Computed values

tetragonal TiCrMnC in P4/nmm, tetragonal, double counting: fixed, bands: r2scan, kelvin: 600 / r2SCAN+DMFT at 600 K with a fixed double counting / electronic heat capacity coefficient by DMFT: 10.4 mJ/(mol K²)